TaAsO4 [Pc] by r²SCAN -> O 2p orbital occupancy per atom 4.9, centroid of the occupied O 2p PDOS (E_VBM = 0) -3.62 eV
SnTeS4 [P2/m] by r2SCAN+rVV10 -> Sn 5s orbital occupancy per atom 1.2, centroid of the occupied Sn 5s PDOS (E_VBM = 0) -8.31 eV, Sn 5p orbital occupancy per atom 2.0, Te 5s orbital occupancy per atom 2.0, centroid of the occupied Te 5s PDOS (E_VBM = 0) -11.15 eV, Te 5p orbital occupancy per atom 3.0
Cu3Mg [I4/mmm] by r²SCAN -> Cu 3d orbital occupancy per atom 9.8, DOS-weighted average of E − E_F over occupied Cu 3d states -3.13 eV
AcO4N [Pmmn] by r²SCAN -> O 2p orbital occupancy per atom 4.4, centroid of the occupied O 2p PDOS (E_VBM = 0) -2.76 eV
Zr6Ni16Al7 [Fm-3m] by r²SCAN -> Zr 4d orbital occupancy per atom 3.1, DOS-weighted average of E − E_F over occupied Zr 4d states -2.24 eV, Ni 3d orbital occupancy per atom 8.9, DOS-weighted average of E − E_F over occupied Ni 3d states -2.08 eV, Al 3p orbital occupancy per atom 2.6, DOS-weighted average of E − E_F over occupied Al 3p states -3.36 eV
Ru2GeSi [P4/mmm] by r²SCAN -> Si 3p orbital occupancy per atom 2.5, DOS-weighted average of E − E_F over occupied Si 3p states -5.39 eV
AuCo6Y12 [Im-3] by r²SCAN -> Y 4d orbital occupancy per atom 2.1, DOS-weighted average of E − E_F over occupied Y 4d states -1.48 eV, Co 3d orbital occupancy per atom 7.9, DOS-weighted average of E − E_F over occupied Co 3d states -1.77 eV, Au 5d orbital occupancy per atom 9.6, DOS-weighted average of E − E_F over occupied Au 5d states -4.42 eV
Sn2RhCa2 [C2/m] by r²SCAN -> Rh 4d orbital occupancy per atom 8.6, DOS-weighted average of E − E_F over occupied Rh 4d states -2.11 eV, Sn 5s orbital occupancy per atom 1.6, DOS-weighted average of E − E_F over occupied Sn 5s states -7.35 eV, Sn 5p orbital occupancy per atom 3.3, DOS-weighted average of E − E_F over occupied Sn 5p states -2.19 eV
In2AuAg [Amm2] by r²SCAN -> In 5p orbital occupancy per atom 2.0, DOS-weighted average of E − E_F over occupied In 5p states -3.57 eV
SnAg2La2 [Immm] by r²SCAN -> Sn 5s orbital occupancy per atom 1.4, DOS-weighted average of E − E_F over occupied Sn 5s states -7.52 eV, Sn 5p orbital occupancy per atom 3.1, DOS-weighted average of E − E_F over occupied Sn 5p states -2.21 eV
SrPdF4 [Fddd] by r²SCAN -> Pd 4d orbital occupancy per atom 8.4, centroid of the occupied Pd 4d PDOS (E_VBM = 0) -1.36 eV, F 2p orbital occupancy per atom 5.7, centroid of the occupied F 2p PDOS (E_VBM = 0) -4.50 eV
MgZrRhIr [F-43m] by r²SCAN -> Zr 4d orbital occupancy per atom 3.0, DOS-weighted average of E − E_F over occupied Zr 4d states -3.26 eV, Rh 4d orbital occupancy per atom 8.5, DOS-weighted average of E − E_F over occupied Rh 4d states -2.93 eV, Ir 5d orbital occupancy per atom 8.2, DOS-weighted average of E − E_F over occupied Ir 5d states -3.09 eV
Co8ZrSc3 [R3m] by r²SCAN -> Sc 3d orbital occupancy per atom 2.0, DOS-weighted average of E − E_F over occupied Sc 3d states -2.25 eV, Zr 4d orbital occupancy per atom 3.2, DOS-weighted average of E − E_F over occupied Zr 4d states -2.59 eV, Co 3d orbital occupancy per atom 7.8, DOS-weighted average of E − E_F over occupied Co 3d states -2.43 eV
GaPtTi [P63/mmc] by r²SCAN -> Ti 3d orbital occupancy per atom 2.8, DOS-weighted average of E − E_F over occupied Ti 3d states -2.12 eV, Pt 5d orbital occupancy per atom 8.9, DOS-weighted average of E − E_F over occupied Pt 5d states -4.14 eV, Ga 4s orbital occupancy per atom 1.2, DOS-weighted average of E − E_F over occupied Ga 4s states -7.47 eV
GaPtPdTi [I-4m2] by r²SCAN -> Ga 4s orbital occupancy per atom 1.2, DOS-weighted average of E − E_F over occupied Ga 4s states -7.54 eV, Ga 4p orbital occupancy per atom 2.5, DOS-weighted average of E − E_F over occupied Ga 4p states -3.93 eV
FeZnCu4Ge2S8 [Amm2] by r²SCAN -> Cu 3d orbital occupancy per atom 9.7, centroid of the occupied Cu 3d PDOS (E_VBM = 0) -1.98 eV, Zn 3d orbital occupancy per atom 10, centroid of the occupied Zn 3d PDOS (E_VBM = 0) -7.40 eV, Fe 3d orbital occupancy per atom 6.4, centroid of the occupied Fe 3d PDOS (E_VBM = 0) -2.99 eV